First-principles data

r²SCAN predicts that ScInSn2 (P4/mmm) has a field gradient Vzz (Sc) of -0.11 ×10²¹ V/m², a field gradient's asymmetry (Sc) of 0.00, a quadrupole coupling size (Sc) of 0.576 MHz, a highest NQR line (Sc) of 0.123 MHz, a field gradient Vzz (In) of 6.66 ×10²¹ V/m² and a field gradient's asymmetry (In) of 0.00.
r²SCAN gives Co3 Ti4 Zn1 (Pmmm, orthorhombic) a field gradient Vzz (Zn) of -0.21 ×10²¹ V/m², a field gradient's asymmetry (Zn) of 0.93, a quadrupole coupling size (Zn) of 0.617 MHz and a highest NQR line (Zn) of 0.165 MHz.
PBEsol predicts that BaSiOSe2 (P212121) has a computed smallest direct gap of 2.892 eV.
MS0 gives ordered Sn0.25Ge0.75 (R-3m, rhombohedral) a density of states within about 0.2 eV of the Fermi level of 0.032 states/eV per atom.
r²SCAN predicts that TiPt (Cmcm) has a resistivity times mean free path along worst axis of 77.7 ×10⁻¹⁶ Ω m².
r2SCAN+rVV10 gives C2/m Ni3Sn4(001) on F-43m GaSb(100) (remark: this method failed a lab check: work of separation) a work of separation of 1.32 J/m².
r2SCAN + spin-orbit coupling predicts that conduction electrons in Cd4 S6 Si1 (Cc, monoclinic) has a Seebeck coefficient at 600 K (doping 1e+18 per cm³) of -394 μV/K, a Seebeck coefficient at 600 K (doping 1e+19 per cm³) of -205 μV/K and a Seebeck coefficient at 600 K (doping 1e+20 per cm³) of -70 μV/K.
r2SCAN+rVV10 gives B1 Ga1 Rb2 S4 (Fddd, orthorhombic) an energy above hull of 63 meV/atom, a cohesive energy of 3.99 eV/atom and a density of 3.06 g/cm³.
r²SCAN predicts that Au1 Cu1 Nb1 Zn1 (P4mm, tetragonal) has a states at the Fermi level of 0.66 per eV per atom.
PBEsol+D3(BJ) predicts that F1 Te1 Y1 (P63mc, hexagonal) (remark: doubtful) has a static permittivity of 14.7.
PET-MAD-S 1.6 (machine-learned potential) gives B2 N5 Sc3 (I-4m2, tetragonal) an energy of formation of -1.11 eV per atom.
r²SCAN gives Ge4 Pt3 Ti1 Y2 (P-4m2, tetragonal) a mean Bader charge (Y) of 1.81 e, a mean Bader charge (Ti) of 1.34 e, a mean Bader charge (Pt) of -1.46 e and a mean Bader charge (Ge) of -0.15 e.
r²SCAN predicts that VNi9Si2 (P4/mmm) has an absorption of a small sphere in water (400 to 700 nm) of 12 μm²/μm³ and an absorption of a small sphere in water (700 to 1350 nm) of 2.5 μm²/μm³.
r2SCAN with HSE06 band edges predicts that an oxygen self-interstitial (O_{i}) in B2 Bi1 O6 Sc1 (R-3, rhombohedral) (in the growth that favours it most) (remark: further charges may be stable) has a formation energy with Fermi level in mid gap of 0.61 eV.
r²SCAN gives Al3 Au1 Ru2 (Cmmm, orthorhombic) a states at Fermi level with spin-orbit coupling of 0.17 per eV per atom.
r²SCAN predicts that At1 H2 Na3 (I4/mmm, tetragonal) has a mean Bader basin volume (Na) of 10.3 Å³, a mean Bader basin volume (H) of 18.4 Å³ and a mean Bader basin volume (At) of 58.9 Å³.
r2SCAN with HSE06 band edges predicts that crystalline HfYN2 on amorphous HfO2 with 7 O/nm² between them (remark: a learned potential made the glass; doubtful) has a hole barrier of 2.172 eV.
HSE06 + spin-orbit coupling gives hole transport in Hf3 O12 Y4 (P-1, triclinic) (remark: The holes are so heavy that they may hop rather than move in bands, which the calculation assumes) a Seebeck coefficient at 300 K (doping 1e+18 per cm³) of 742 μV/K, a Seebeck coefficient at 300 K (doping 1e+19 per cm³) of 543 μV/K, a Seebeck coefficient at 300 K (doping 1e+20 per cm³) of 346 μV/K and a Seebeck coefficient at 300 K (doping 1e+21 per cm³) of 155 μV/K.
r2SCAN+U predicts that Cr1 Fe3 O16 V4 (C2, monoclinic) (remark: the magnetic order is undecided) has a largest atomic moment of 3.94 μB, a magnetisation of 0.00 T and a lead of parallel spins over the best other order of -14 meV per magnetic atom.
r2SCAN+rVV10 predicts that amorphous 75SnO2·25In2O3 (remark: a learned potential made the glass) has a density of 6.664 g/cm³, a Young's modulus of 118.088 GPa, a mean coordination of the cations of 5.805, a mean bond length of 2.104 Å and a formation energy of -1.763 eV/atom.
r²SCAN gives the (110) surface of KDy(CO3)2 (C2/c) (ending in O over K, from the bulk band edges) (remark: 4f levels left out) a surface ionization energy of 7.10 eV.
r²SCAN gives Cu2 Ge1 S1 Te3 Zn1 (Cm, monoclinic) (+2.4% biaxial strain in the (001) plane, other dimensions held) a density of states within about 0.2 eV of the Fermi level of 0.054 states/eV per atom, an energy relative to the unstrained cell of 10.55 meV/atom and a mean in-plane stress, positive in tension of 2.767 GPa.
r2SCAN+rVV10 predicts that ordered K1.5Li0.5ZrTe3 (C2/m, monoclinic) has a band centre from the valence band top (filled shells, Te 5p) of -2.03 eV.
r²SCAN gives Co2 Ge4 Tm3 (C2/m, monoclinic) a states at the Fermi level per eV per atom of its element (Tm 5d) of 0.53, a states at the Fermi level per eV per atom of its element (Co 3d) of 0.76, a states at the Fermi level per eV per atom of its element (Ge 4s) of 0.020 and a states at the Fermi level per eV per atom of its element (Ge 4p) of 0.19.